First-principles data

formula, symmetry, case, method, remark, result
BeF4Rb2, "Pnma, no. 62", "(100) surface, Rb-terminated, with F beneath, from the bulk band edges", r2SCAN, -, surface ionization energy 7.24 eV
MgCdSeS, P1, -, SCAN+rVV10, -, mean electron effective mass 0.19 m_e
GeTa2O6, Cc, "Ge on Ta's site, site 4a at 0.16 0.25 0.37, in the growth that favours it most", r2SCAN with HSE06 band edges, further charges may be stable, formation energy with Fermi level at valence band top (charge +1) 1.25 eV; formation energy with Fermi level at valence band top (charge 0) 1.44 eV; formation energy with Fermi level at valence band top (charge -1) 2.46 eV
CaO3Sn, "R-3, no. 148", -, r2SCAN, -, mean linear thermal expansion (1000 K) 8.7 ppm/K; mean linear thermal expansion (1300 K) 8.8 ppm/K